Na2IrF6 (P42/mnm) was studied in r2SCAN shifted to the HSE06 gap, where its refractive index at long wavelengths equals 1.52, its electronic permittivity equals 2.32, its refractive index at 589 nm equals 1.57, its birefringence at long wavelengths equals 0.025, its birefringence at 589 nm equals 0.046 and its onset of direct absorption at 1 per μm equals 2.21 eV.
Within r2SCAN shifted to the HSE06 gap+SOC, BiZrCl2 (P-1) is found to have a refractive index at long wavelengths of 3.59, an electronic permittivity of 12.9, a birefringence at long wavelengths of 1.974, a birefringence at 589 nm of 0.781 and an onset of direct absorption at 1 per μm of 0.89 eV.
Ga2Te2Se (Cc) was studied in r2SCAN+rVV10 shifted to the HSE06 gap, where its refractive index at long wavelengths equals 3.05, its electronic permittivity equals 9.28, its refractive index at 589 nm equals 3.45, its birefringence at long wavelengths equals 0.175, its birefringence at 589 nm equals 0.441 and its onset of direct absorption at 1 per μm equals 1.27 eV.
CsBaTiF6 (Imma) was studied in r2SCAN+U shifted to the HSE06 gap, where its refractive index at long wavelengths equals 1.49, its electronic permittivity equals 2.23, its refractive index at 589 nm equals 1.50, its birefringence at long wavelengths equals 0.026, its birefringence at 589 nm equals 0.027 and its Abbe number equals 72.
Sr2PdTiO6 (P21/c) was studied in r2SCAN shifted to the HSE06 gap, where its refractive index at long wavelengths equals 2.52, its electronic permittivity equals 6.35, its refractive index at 589 nm equals 2.77, its birefringence at long wavelengths equals 0.015, its birefringence at 589 nm equals 0.023 and its onset of direct absorption at 1 per μm equals 2.46 eV.
Sr6ZnNb2O12 (C2/m) was studied in r2SCAN shifted to the HSE06 gap, where its refractive index at long wavelengths equals 1.98, its electronic permittivity equals 3.91, its refractive index at 589 nm equals 2.02, its birefringence at long wavelengths equals 0.014, its birefringence at 589 nm equals 0.016 and its Abbe number equals 31.
La2Zr2O7 (Fd-3m) was studied in r2SCAN shifted to the HSE06 gap, where its refractive index at long wavelengths equals 2.03, its electronic permittivity equals 4.13, its refractive index at 589 nm equals 2.07, its Abbe number equals 40, its onset of direct absorption at 1 per μm equals 5.83 eV and its calculated onset above band gap equals 0.22 eV.
Within r2SCAN shifted to the HSE06 gap, rhombohedral NaN3 is found to have a refractive index at long wavelengths of 1.71, an electronic permittivity of 2.91, a refractive index at 589 nm of 1.74, a birefringence at long wavelengths of 0.840, a birefringence at 589 nm of 0.912 and an onset of direct absorption at 1 per μm of 6.06 eV. As measured, it has a refractive index of 1.52 (along c), an electronic permittivity of 2.2 and a size of the birefringence of 0.36 (at 589 nm).
Within r2SCAN shifted to the HSE06 gap, Li2MgN2H2 (Pbcn) is found to have a refractive index at long wavelengths of 1.80, an electronic permittivity of 3.23, a refractive index at 589 nm of 1.84, a birefringence at long wavelengths of 0.063, a birefringence at 589 nm of 0.081 and a Abbe number of 26.
Ba2BeUS5 (Cmc21) was studied in r2SCAN+rVV10 shifted to the HSE06 gap, where its refractive index at long wavelengths equals 2.29, its electronic permittivity equals 5.26, its refractive index at 589 nm equals 2.55, its birefringence at long wavelengths equals 0.226 and its onset of direct absorption at 1 per μm equals 2.02 eV.
Within r2SCAN+U+rVV10 shifted to the HSE06 gap, Rb2InCrBr6 (Fm-3m) is found to have a refractive index at long wavelengths of 3.41, an electronic permittivity of 11.7, an onset of direct absorption at 1 per μm of 0.67 eV, a calculated onset above band gap of 0.01 eV, an onset of direct absorption at 10 per μm of 0.77 eV and an efficiency of an ideal solar cell 0.5 μm thick by direct absorption of 21.2 %.
Within r2SCAN shifted to the HSE06 gap, RbNaRe2O8 (C2/m) is found to have a refractive index at long wavelengths of 1.82, an electronic permittivity of 3.30, a refractive index at 589 nm of 1.85, a birefringence at long wavelengths of 0.021, a birefringence at 589 nm of 0.023 and a Abbe number of 32.
Within r2SCAN shifted to the HSE06 gap, MgSiAsP (I212121) is found to have a refractive index at long wavelengths of 2.85, an electronic permittivity of 8.12, a refractive index at 589 nm of 3.15, a birefringence at long wavelengths of 0.034, a birefringence at 589 nm of 0.073 and an onset of direct absorption at 1 per μm of 2.68 eV.
Within r2SCAN+rVV10 shifted to the HSE06 gap, LaAu3(CN)6·3H2O (P63/mcm) is found to have a refractive index at long wavelengths of 2.04, an electronic permittivity of 4.16, a refractive index at 589 nm of 2.28, a birefringence at long wavelengths of 0.038, a birefringence at 589 nm of 0.223 and an onset of direct absorption at 1 per μm of 2.35 eV.
Within r2SCAN shifted to the HSE06 gap+SOC, Ba3PbBr4F4 (P4mm) is found to have a refractive index at long wavelengths of 1.90, an electronic permittivity of 3.59, a refractive index at 589 nm of 1.94, a birefringence at long wavelengths of 0.032, a birefringence at 589 nm of 0.038 and a Abbe number of 25.
Within r2SCAN+U shifted to the HSE06 gap, RbGaUCl6 (P-31c) is found to have a refractive index at long wavelengths of 1.70, an electronic permittivity of 2.88, a refractive index at 589 nm of 1.73, a birefringence at long wavelengths of 0.051, a birefringence at 589 nm of 0.061 and a Abbe number of 26.
Within r2SCAN shifted to the HSE06 gap, CsMgAlH6 (Imma) is found to have a refractive index at long wavelengths of 1.86, an electronic permittivity of 3.46, a refractive index at 589 nm of 1.91, a birefringence at long wavelengths of 0.017, a birefringence at 589 nm of 0.018 and a Abbe number of 25.
KBaSbS4 (P21/m) was studied in r2SCAN+rVV10 shifted to the HSE06 gap, where its refractive index at long wavelengths equals 2.11, its electronic permittivity equals 4.44, its refractive index at 589 nm equals 2.20, its birefringence at long wavelengths equals 0.038, its birefringence at 589 nm equals 0.047 and its Abbe number equals 14.
Within r2SCAN+rVV10 shifted to the HSE06 gap, C10H13ClN2O4S (C2/m) is found to have a refractive index at long wavelengths of 1.71, an electronic permittivity of 2.92, a refractive index at 589 nm of 1.75, a birefringence at long wavelengths of 0.309, a birefringence at 589 nm of 0.354 and a Abbe number of 24.
Na2MnZr2S6 (C2/m) was studied in r2SCAN shifted to the HSE06 gap, where its refractive index at long wavelengths equals 2.49, its electronic permittivity equals 6.20, its refractive index at 589 nm equals 2.83, its birefringence at long wavelengths equals 0.323, its birefringence at 589 nm equals 0.678 and its onset of direct absorption at 1 per μm equals 2.18 eV.
Within r2SCAN+rVV10 shifted to the HSE06 gap, SnSiS3 (P21/c) is found to have a refractive index at long wavelengths of 2.58, an electronic permittivity of 6.65, a refractive index at 589 nm of 2.79, a birefringence at long wavelengths of 0.167, a birefringence at 589 nm of 0.289 and an onset of direct absorption at 1 per μm of 2.60 eV.
Within r2SCAN+rVV10 shifted to the HSE06 gap, InCl3 (R-3) is found to have a refractive index at long wavelengths of 1.83, an electronic permittivity of 3.34, a refractive index at 589 nm of 1.86, a birefringence at long wavelengths of 0.021, a birefringence at 589 nm of 0.023 and a Abbe number of 35.
Within r2SCAN shifted to the HSE06 gap, Mn2GaCr3S8 (R-3m) is found to have a refractive index at long wavelengths of 2.77, an electronic permittivity of 7.69, a refractive index at 589 nm of 3.10, a birefringence at long wavelengths of 0.013, a birefringence at 589 nm of 0.006 and an onset of direct absorption at 1 per μm of 2.26 eV.
Within r2SCAN shifted to the HSE06 gap, FrTcO4 (I41/amd) is found to have a refractive index at long wavelengths of 1.85, an electronic permittivity of 3.42, a refractive index at 589 nm of 1.90, a birefringence at long wavelengths of 0.017, a birefringence at 589 nm of 0.019 and a Abbe number of 25.
Within r2SCAN+rVV10 shifted to the HSE06 gap, C6H18HgMnN4Sb2Se5 (P-1) is found to have a refractive index at long wavelengths of 2.41, an electronic permittivity of 5.82, a refractive index at 589 nm of 2.93, a birefringence at long wavelengths of 0.340, a birefringence at 589 nm of 1.122 and an onset of direct absorption at 1 per μm of 2.15 eV.
Within r2SCAN+rVV10 shifted to the HSE06 gap, C8H12CuN4O6V2 (P21/c) is found to have a refractive index at long wavelengths of 1.84, an electronic permittivity of 3.40, a refractive index at 589 nm of 1.89, a birefringence at long wavelengths of 0.142, a birefringence at 589 nm of 0.163 and a Abbe number of 24.
C13H17NO2Se (P-1) was studied in r2SCAN+rVV10 shifted to the HSE06 gap, where its refractive index at long wavelengths equals 1.76, its electronic permittivity equals 3.11, its refractive index at 589 nm equals 1.82, its birefringence at long wavelengths equals 0.281, its birefringence at 589 nm equals 0.349 and its Abbe number equals 15.
Within r2SCAN+rVV10 shifted to the HSE06 gap, C15H15FN4O2S2 (P-1) is found to have a refractive index at long wavelengths of 1.78, an electronic permittivity of 3.17, a refractive index at 589 nm of 1.83, a birefringence at long wavelengths of 0.148, a birefringence at 589 nm of 0.174 and a Abbe number of 21.
Within r2SCAN+rVV10 shifted to the HSE06 gap, C4H2F2N2O3 (P212121) is found to have a refractive index at long wavelengths of 1.64, an electronic permittivity of 2.67, a refractive index at 589 nm of 1.66, a birefringence at long wavelengths of 0.174, a birefringence at 589 nm of 0.189 and a Abbe number of 37.
Within r2SCAN+U shifted to the HSE06 gap, FeMoO4 (P2/c) is found to have a refractive index at long wavelengths of 2.56, an electronic permittivity of 6.53, a refractive index at 589 nm of 2.75, a birefringence at long wavelengths of 0.258, a birefringence at 589 nm of 0.592 and an onset of direct absorption at 1 per μm of 1.73 eV.
Within r2SCAN shifted to the HSE06 gap, Fr2RbAsF6 (Fm-3m) is found to have a refractive index at long wavelengths of 1.62, an electronic permittivity of 2.62, a refractive index at 589 nm of 1.64, a Abbe number of 44, an onset of direct absorption at 1 per μm of 5.91 eV and a calculated onset above band gap of 0.20 eV.
Within r2SCAN shifted to the HSE06 gap, SrAg2PdF6 (P21/c) is found to have a refractive index at long wavelengths of 1.76, an electronic permittivity of 3.10, a refractive index at 589 nm of 1.82, a birefringence at long wavelengths of 0.113, a birefringence at 589 nm of 0.165 and a Abbe number of 14.